DFT results

Calculations on Rb2VTeSe2 [C2/m] with r²SCAN+rVV10 yield a valence-band separation E_v1 − E_v2 within the VBM spin channel of 0.01 eV.

With a dielectric-dependent hybrid with spin–orbit coupling, we obtain for the junction between YInO3 and Y0.5Bi0.5Ga0.75Lu0.25O3 grown on Y0.5Bi0.5Ga0.75Lu0.25O3(001) (remark: this method failed a lab check: barrier for electrons) a CBM of the second layer relative to the first layer of -0.118 eV.

With r²SCAN+rVV10, we obtain for Cs3LaPu2Te6 [C2/m] a Pu-projected spin moment magnitude from a calculation with spin-orbit coupling of 4.80 μ_B.

With r²SCAN, we obtain for Na5Ca2N [R-3m] an atomic volume of 31.5 Å³/atom.